DFT results

[r2SCAN+rVV10] K4CeU3S8 in R-3m: volume = 27.1 Å³ per atom
[r²SCAN] Tl2ScInF6 in R-3: mean Bader basin volume (Tl) = 29.4 Å³, mean Bader basin volume (Sc) = 8.1 Å³, mean Bader basin volume (In) = 25.8 Å³, mean Bader basin volume (F) = 15.4 Å³
[r²SCAN] monoclinic Cd2P6O17 in P21/c, monoclinic: distance to the next valence band = 0.00 eV
[r²SCAN] cubic Au9In4 in P-43m, cubic: states at Fermi level with spin-orbit coupling = 0.14 per eV per atom
[r2SCAN+U] monoclinic NaMnP2O7 in P21, monoclinic: Curie temperature = 24 K, mean field temperature = 33 K, Curie Weiss temperature = 33 K, magnon bandwidth = 7.5 meV, spin wave stiffness = 19 meV Å², exchange stiffness = 0.23 pJ/m
[r2SCAN+rVV10] C30H20Cd3N14S12 in P-1: elastic constant (C45) = 1.0 GPa, elastic constant (C46) = 0.2 GPa, elastic constant (C56) = 0.4 GPa
[r2SCAN+U] monoclinic Sr3Ca5Mn7FeO24 in Cm, monoclinic: energy of formation = -2.47 eV per atom
[r2SCAN+rVV10] triclinic C11H19NO in P-1, triclinic: hole mass (along a) = 3.0 m_e, hole mass (at 10° from b) = 5.1 m_e
[r2SCAN + spin-orbit coupling] cubic Cs2AgCrI6 in Fm-3m, cubic: magnetic anisotropy constant = -0.28 MJ/m³, magnetic anisotropy energy = -0.67 meV per magnetic atom
[r2SCAN+rVV10] tetragonal SrGaAlSe4 in P4/nbm, tetragonal: isochoric specific heat at 298 K = 0.326 J/(g K)
[r²SCAN] hexagonal AmZn3As3 in P63/mmc, hexagonal: energy of formation = -0.59 eV per atom
[r²SCAN] hexagonal ZrCo3B2 in P6/mmm, hexagonal: highest mode slope = 4.7 cm-1/GPa, highest mode Gruneisen parameter = 1.88, least Gruneisen parameter of modes from 50 cm-1 = 1.1, bulk modulus = 262 GPa
[MACE-MPA-0 (machine-learned potential)] Zn2HfSnO6 in P21/c: energy of formation = -2.19 eV per atom
[r²SCAN] orthorhombic SrSn in Cmcm, orthorhombic: colour CIELAB (L*) = 74, colour CIELAB (a*) = -4, colour CIELAB (b*) = 5, colour CIELAB (C*) = 6
[r²SCAN] hexagonal ScCo6Ge4Si2 in P6/mmm, hexagonal: elastic constant (C11) = 342 GPa, elastic constant (C12) = 98.4 GPa, elastic constant (C13) = 92.7 GPa, elastic constant (C33) = 482 GPa, elastic constant (C44) = 99.8 GPa
[r2SCAN+rVV10] Cu(111)/TiO2-terminated BaTiO3(001): spacing = 2.19 Å
[r²SCAN] orthorhombic SrGa2Al4 in Cmmm, orthorhombic: elastic constant (C44) = 35.8 GPa, elastic constant (C55) = 25.8 GPa, elastic constant (C66) = 26.8 GPa
[r2SCAN+rVV10 and r2SCAN] rhombohedral BaSrTeS in R3m, rhombohedral: elastic constant (C11) = 70.2 GPa, elastic constant (C12) = 22.6 GPa, elastic constant (C13) = 29.6 GPa, elastic constant (C33) = 65.1 GPa, elastic constant (C44) = 33.7 GPa, elastic constant (C14) = 10.3 GPa
[r2SCAN+U] rhombohedral HoCdMnScO6 in R3, rhombohedral: density = 6.84 g/cm³
[r2SCAN with HSE06 band edges] orthorhombic Mg2InPN4 in Pmn21, orthorhombic, Mg antisite on the In site (MgIn) (remark: further charges may be stable): transition level above valence band (0/-1) = 0.72 eV, transition level below conduction band (0/-1) = 2.49 eV
[LDA (VWN)] cubic HoMn2 in Fd-3m, cubic (remark: doubtful): largest spin moment on one atom = 3.745 μB
[r²SCAN] rock-salt titanium nitride: least plasma energy over polarisations = 7.85 eV, ratio of the second-greatest to the greatest of the three principal plasma energies = 1, share of sunlight that a flat surface absorbs = 23 %, transmittance of daylight through a film 10 nm thick = 72 %, plasmonic quality −ε1/ε2 at 633 nm = 3.90, reflectance at 633 nm = 86 %
[r2SCAN with HSE06 band edges] P2Te2O9 in Cc, S on O's site, site 4a at 0.48 0.11 0.39, in the growth that favours it most (remark: further charges may be stable): formation energy with Fermi level in mid gap = 0.92 eV
[GGA-PBEsol] rhombohedral Ga3C in R-3m, rhombohedral, at the lattice parameters of Al3C: density of states within about 0.2 eV of the Fermi level = 0.319 states/eV per atom, mean Fermi velocity = 8.808 10⁵ m/s, Drude plasma energy (mean over directions) = 7.588 eV, Drude plasma energy (in the basal plane) = 7.871 eV, Drude plasma energy (along c) = 6.989 eV, resistivity times mean free path, ρλ (mean over directions) = 8.905 10⁻¹⁶ Ω m²